## aluminum nitride, +1% biaxial strain in the (0001) plane
DFT-PBEsol results
lattice constant a: 3.146 Å
lattice constant c: 4.958 Å
density: 3.203 g/cm³
mean distance to the nearest neighbour: 1.904 Å
shortest distance from N to its first shell of neighbours: 1.904 Å
longest distance from N to its first shell of neighbours: 1.908 Å
lab value: unstrained AlN (2H, P63mc): density 3.26 g/cm³; unstrained AlN (wurtzite, P63mc): a = 3.112 Å

## W4Mo (C2/m), +2.4% biaxial strain in the (100) plane
DFT-PBEsol results
lattice constant a: 12.75 Å
lattice constant b: 4.556 Å
lattice constant c: 2.802 Å
density: 17.14 g/cm³
mean distance to the nearest neighbour: 2.687 Å
shortest distance from Mo to its first shell of neighbours: 2.686 Å

## VFe2BP (Cmcm)
DFT-PBE results
lattice constant a: 3.254 Å
lattice constant b: 8.531 Å
lattice constant c: 7.618 Å

## Ga2Al2As3Bi (Pm), P substitutional on As (site 2 of 3), 1 in 12
DFT-PBE results
lattice constant a: 7.238 Å
lattice constant b: 4.162 Å
lattice constant c: 7.254 Å
mean distance from the doped site to its 4 nearest neighbours: 2.448 Å
change in volume per atom: -0.803 %

## rhombohedral perovskite LAO
DFT-PBEsol results
lattice constant a: 5.359 Å
lattice constant c: 13.06 Å
density: 6.560 g/cm³
mean distance to the nearest neighbour: 2.018 Å
shortest distance from Al to its first shell of neighbours: 1.902 Å
longest distance from Al to its first shell of neighbours: 1.902 Å
lab value: a = 3.79 Å (pseudo-cubic perovskite, single crystal, pseudo-cubic lattice parameter), density 6.532 g/cm³ (perovskite, from unit-cell volume)

## SnGe (P63mc)
DFT-PBEsol results
lattice constant a: 4.311 Å
lattice constant c: 7.091 Å
density: 5.567 g/cm³
mean distance to the nearest neighbour: 2.643 Å